a-In-Al-Zn-O (cation ratio In:Al:Zn = 66:20:14) by DFT (r2SCAN) (remark: a learned potential made the glass) → total dielectric constant (electronic + ionic) 14.727
CrTeAt [I41md] by r²SCAN+rVV10 → E$_{form}$ -0.42 eV/atom
CaCuSi$_{2}$ [Cmcm, no. 63] by DFT (r2SCAN) → Im ε$_{inter}$ at ħω = 0.5 eV 17, Im ε$_{inter}$ at ħω = 0.75 eV 16, Im ε$_{inter}$ at ħω = 1 eV 16, Im ε$_{inter}$ at ħω = 1.25 eV 12, Im ε$_{inter}$ at ħω = 1.5 eV 11, Im ε$_{inter}$ at ħω = 2 eV 14
La$_{2}$O$_{9}$Ti$_{3}$ [P$\bar{1}$, no. 2] by DFT (r2SCAN) → O 2p PDOS per atom integrated over occupied states 4.8, band center ε_2p − E$_{VBM}$ of occupied O states -1.88 eV